First-principles data

With DFT (r2SCAN), we obtain for NaIrP in P213 a cell volume (12 atoms) of 239.2 Å³ and a volume per atom of 19.93 Å³. With DFT (r2SCAN), we obtain for TiV2Ir9 in P4/mmm a cell volume (12 atoms) of 167.6 Å³. With rVV10, we obtain for UO2Br in Cmcm a cell volume of 338.4 Å³ and a number of formula units Z of 4. With MACE-MPA-0 (machine-learned potential), we obtain for Ag3Al4 in R3m a cell volume (hexagonal axes, 21 atoms) of 353.4 Å³. With r2SCAN+rVV10, we obtain for Sc4RuNi2Zn in R-3m a cell volume (hexagonal axes, Z = 3) of 391.7 Å³. Calculations on Y3Mg3Ir2Al in P-62m with DFT (r2SCAN) yield a cell volume (9 atoms) of 192.4 Å³ and a volume per atom of 21.38 Å³. With DFT (r2SCAN), we obtain for Tc2P in Pnma a cell volume (12 atoms) of 160.2 Å³. Calculations on α-InCl in P213 with revPBE+D3 yield a cell volume (64 atoms) of 1844 Å³ and a volume per atom of 28.82 Å³. Calculations on K5Au4Se8Br in P4/m with DFT (r2SCAN) yield a cell volume (Z = 1) of 516.8 Å³. With r2SCAN+rVV10, we obtain for Ag2HgGeTe3Se in Cm a cell volume of 478.6 Å³ and a number of formula units Z of 2. With DFT (PBEsol), we obtain for Ru5Ir6Co in Immm a cell volume (Z = 2) of 322.7 Å³. Calculations on InGa5P3Sb3 in P3m1 with r2SCAN-L yield a cell volume of 306.1 Å³ and a number of atoms in the cell of 12. With DFT (r2SCAN), we obtain for LaB2C in R-3m a cell volume (hexagonal axes, 36 atoms) of 466.6 Å³ and a volume per atom of 12.96 Å³. Calculations on AlGaNAs in Pmc21 with hybrid DFT (HSE06) yield a cell volume (8 atoms) of 127.4 Å³. Calculations on Cd4S3Se in Cm with r2SCAN+rVV10 yield a cell volume of 413.3 Å³ and a number of formula units Z of 2. Calculations on Cs2ErAlO4 in I-4 with PBE0 yield a cell volume of 320.6 Å³, a number of formula units Z of 2 and a volume per atom of 20.04 Å³. With r2SCAN+rVV10, we obtain for GeSb2Te in R3m a cell volume (hexagonal axes, 12 atoms) of 357.2 Å³. With DFT (r2SCAN), we obtain for InBP2 in R3m a cell volume (hexagonal axes, Z = 3) of 219.6 Å³. With HISS, we obtain for Y2Cu2Sn in Cmmm a cell volume of 214.6 Å³ and a number of atoms in the cell of 10. With DFT (r2SCAN), we obtain for Y5Bi3O12 in I213 a cell volume (Z = 4) of 1258 Å³. Calculations on Mg2BeTe3 in Cc with DFT (PBEsol) yield a cell volume of 698.3 Å³, a number of formula units Z of 4 and a volume per atom of 29.09 Å³. Calculations on CuBe4Al in F-43m with DFT (r2SCAN) yield a cell volume (Z = 4) of 227.5 Å³. With DFT (r2SCAN), we obtain for TmSc3O6 in F-43m a cell volume of 1011 Å³ and a number of atoms in the cell of 80. Calculations on HfTi5Cr6Ge6 in P21/m with DFT (r2SCAN) yield a cell volume (36 atoms) of 556.9 Å³. With DFT (r2SCAN), we obtain for GeSi4 in I-4m2 a cell volume (20 atoms) of 411.5 Å³. Calculations on Cs2Pd3Se4 in Fmmm with DFT (r2SCAN) yield a cell volume (36 atoms) of 1066 Å³. Calculations on SnTaO3F in Pna21 with DFT (r2SCAN) yield a cell volume (24 atoms) of 342.2 Å³. Calculations on Ba2SrCaS4 in P-1 with DFT (PBEsol) yield a cell volume (16 atoms) of 451.9 Å³. With DFT (r2SCAN), we obtain for Ba3NbAs3O in Pnma a cell volume (32 atoms) of 1030 Å³. Calculations on YIn3Ga2N6 in P3m1 with DFT (PBEsol) yield a cell volume (12 atoms) of 141.9 Å³ and a volume per atom of 11.82 Å³. Calculations on CsCuCoF6 in P21 with r2SCAN+rVV10 yield a cell volume (Z = 4) of 529.9 Å³. Calculations on InGaAl2N4 in Pm with PET-OMAD-S (machine-learned potential) yield a cell volume of 94.85 Å³ and a number of formula units Z of 1.